DFT results

CrFe2Ni [I-4m2] by DFT (r2SCAN) => 450 nm reflectance 61 %, 550 nm reflectance 58 %, 633 nm reflectance 59 %, 650 nm reflectance 60 %